| formula | space group | method | result |
|---|---|---|---|
| Ba2CuZr3F20 | P1 | r2SCAN | volume of the conventional unit cell (Z = 1) 386.4 Å³ |
| LiCaLaIr3 | R3m | r2SCAN | volume of the conventional unit cell (hexagonal axes) 329.4 Å³; number of formula units Z 3 |
| ZrInN2 | P4/mmm | PET-MAD-S 1.6 (machine-learned potential) | volume of the conventional unit cell (4 atoms) 49.81 Å³ |
| ZnIn2Se4 | P-42m | vdW-DF | volume of the conventional unit cell (7 atoms) 211.6 Å³ |
| MnRhNiZn | Pmmm | SevenNet-0 (machine-learned potential) | volume of the conventional unit cell 52.81 Å³; number of formula units Z 1; volume per atom 13.20 Å³ |
| YRuSi | P4/nmm | PBEsol | volume of the conventional unit cell 112.4 Å³; number of atoms in the cell 6 |
| Hf2TaAgCd | I4mm | r2SCAN | volume of the conventional unit cell 197.2 Å³; number of formula units Z 2; volume per atom 19.72 Å³ |
| CuNi3O4 | I4/mcm | r²SCAN+U+rVV10 | volume of the conventional unit cell 292.8 Å³; number of atoms in the cell 32; volume per atom 9.150 Å³ |
| LuHfSbO6 | P312 | SevenNet-0+D3(BJ) (machine-learned potential) | volume of the conventional unit cell 115.0 Å³; number of atoms in the cell 9 |
| GeS2 | I-42d | HSE06 | volume of the conventional unit cell (Z = 16) 2332 Å³ |
| Pb2ZrTiO6 | Cm | PBEsol | volume of the conventional unit cell (20 atoms) 271.8 Å³ |
| T′-Nd2CuO4 | I4/mmm | vdW-DF-cx | volume of the conventional unit cell 188.7 Å³; number of formula units Z 2 |
| LaAgCdSb2 | P3m1 | SCAN+rVV10 | volume of the conventional unit cell (5 atoms) 139.1 Å³ |
| Ti3Ge5As | C2 | PET-MAD-S 1.6 (machine-learned potential) | volume of the conventional unit cell (Z = 2) 285.4 Å³; volume per atom 15.85 Å³ |
| rocksalt TaC | - | PET-OMat-S (machine-learned potential) | volume of the conventional unit cell (8 atoms) 89.77 Å³ |
| Al2SiSe | I-42d | LDA | volume of the conventional unit cell (Z = 4) 366.3 Å³ |